DFT results

Au8In2SnPbSb4 (space group Cmmm) by r2SCAN -> DOS within ~0.4 eV of EF 0.414 states/eV per atom
Hf-Zr-Al-Bi compound Hf3Zr3AlBi2 (space group P-62m, no. 189), neutral Al antisite on the Bi site, 27-atom supercell by HSE06 -> DOS within ~0.4 eV of EF 0.413 states/eV per atom
NiBiSe (space group P213, no. 198) by PBEsol -> DOS within ~0.4 eV of EF 0.495 states/eV per atom
MgAu14Al (space group P4/mmm, no. 123), neutral magnesium-on-gold antisite defect (Mg_Au) (site 4 of 5), cell size N_atoms = 32 by r2SCAN -> DOS within ~0.4 eV of EF 0.288 states/eV per atom
TiMo3Se2Te6 (space group P3m1, no. 156), uniaxial strain ε = +1% along [1-100] by optB88-vdW -> DOS within ~0.4 eV of EF 0.314 states/eV per atom
Ag2CoGeSe4 (space group Pmn21), spins 90° spiral by PBEsol -> DOS within ~0.4 eV of EF 0.472 states/eV per atom, largest atomic spin magnetic moment 1.839 Bohr magnetons, E − E(parallel-spin start) -22.67 meV per Co atom
CeNiZn (space group P-62m, no. 189) by HSE06 -> DOS within ~0.4 eV of EF 0.788 states/eV per atom
YSc2Hf3N6 (space group C2/m, no. 12) by r2SCAN -> DOS within ~0.4 eV of EF 0.232 states/eV per atom